YbMg2Sb2 [P-3m1, No. 164] was studied in r2SCAN+rVV10, where its ρλ along the worst axis equals 750 ×10⁻¹⁶ Ω m².